- Ra3P6O6N8 in P-3: r2SCAN in-plane (ab) electron effective mass 0.53 mₑ, electron effective mass along [001] 0.42 mₑ
- C13H9N3O2 in P21: r2SCAN+rVV10 electron m* (∥ b) 12 mₑ, electron effective mass at 7° from the normal to the bc plane 21 mₑ
- NaBa4Pu3O12 in C2/m: r2SCAN electron effective mass perpendicular to the ab plane 16 mₑ, electron m* (∥ b) 20 mₑ
- BaCaZnF6 in Imma, orthorhombic: r2SCAN electron effective mass along the a axis 0.50 mₑ, electron effective mass along [001] 0.55 mₑ, electron m* (∥ b) 0.60 mₑ
- C10H18O4 in P-1, triclinic: r2SCAN+rVV10 effective mass of electrons at an angle of 22° to the crystallographic a axis 1.4 mₑ, electron effective mass along [110] 1.9 mₑ
- double perovskite Ca2FeWO6 in P21/c: r2SCAN+U electron effective mass at 13° from the c axis 1.6 mₑ, electron m* (∥ b) 2.5 mₑ, electron effective mass at 13° from the normal to the bc plane 5.4 mₑ
- Tl3BiI4Br2 in C2, monoclinic: r2SCAN+rVV10 electron m* (∥ b) 0.49 mₑ, conduction-band effective mass at 4° from [101] 0.63 mₑ, conduction-band effective mass at 6° from [10−1] 1.0 mₑ
- K2Pt(CN)4I2 in P2_1/c, monoclinic: r2SCAN electron m* (∥ b) 0.43 mₑ, electron effective mass at 7° from the c axis 4.1 mₑ, electron effective mass at 7° from the normal to the bc plane 12 mₑ